{"formula": "Rb2PuSbTe4", "sg": "P2/m, No. 10", "xc": "r2SCAN+rVV10", "cell volume [Å³]": 302.9, "number of formula units Z": 1}